| Crystal | Symmetry | Method | Result |
|---|---|---|---|
| ZnCuIn4O8 | F-43m | MACE-MPA-0 (machine-learned potential) | volume of the unit cell (Z = 4) 739.9 Å³; volume per atom 13.21 Å³ |
| Pd9CoNb2 | I4/mmm | r2SCAN | unit cell volume 359.0 Å³; number of formula units Z 2 |
| face-centered cubic osmium | - | r2SCAN | unit cell volume 56.28 Å³; number of atoms in the cell 4 |
| AuTiZr2 | P42/mmc | r2SCAN | unit cell volume (8 atoms) 155.9 Å³ |
| CaCs2Se2 | Ibam | HSEsol | unit cell volume (Z = 4) 813.8 Å³; volume per atom 40.69 Å³ |
| TmAgSe2 | R-3m | PBEsol | unit cell volume (hexagonal axes, Z = 3) 269.3 Å³ |
| caesium trifluoride (CsF3) | Pa-3 | r2SCAN | volume of the conventional unit cell (16 atoms) 385.9 Å³ |
| PtPd4Yb | Cmmm | r2SCAN | cell volume (Z = 2) 211.9 Å³; volume per atom 17.66 Å³ |